Computed values

formula	space group	functional	result
HgZn4Se2Te3	R3m, rhombohedral	SevenNet-0 (machine-learned potential)	volume of the unit cell (hexagonal axes) 852.7 Å³; number of atoms in the cell 30
Mg4PtSn	C2/c, monoclinic	r2SCAN meta-GGA	volume of the unit cell (24 atoms) 525.1 Å³
MnFe3	P6_3/mmc, hexagonal	MEAM (force field)	volume of the unit cell (8 atoms) 95.11 Å³
TiMoN	C2, monoclinic	r2SCAN meta-GGA	volume of the unit cell (Z = 8) 287.9 Å³
SrCoHf2N4	Cmcm	r2SCAN meta-GGA	volume of the unit cell (Z = 4) 407.0 Å³; volume per atom 12.72 Å³
MnBe	Pm-3m, cubic	r2SCAN meta-GGA	volume of the unit cell 20.26 Å³; number of formula units Z 1; volume per atom 10.13 Å³
TaZr3Ti2N6	P-3m1, trigonal	r2SCAN+SOC	volume of the unit cell 131.4 Å³; number of atoms in the cell 12
KAg3S2	P-3m1	HSEsol	volume of the unit cell (6 atoms) 163.9 Å³
RbSb2Se4	P-1	HSE06 hybrid DFT	volume of the unit cell (14 atoms) 456.2 Å³; volume per atom 32.59 Å³
zinc-blende CdS	F-43m	LAK	volume of the unit cell 213.2 Å³; number of atoms in the cell 8
GaAl2BP4	Cm	DFT (PBE)	volume of the unit cell (32 atoms) 584.5 Å³
Tl2HgSiTe4	I-42m, tetragonal	r2SCAN+rVV10	volume of the unit cell (Z = 2) 502.9 Å³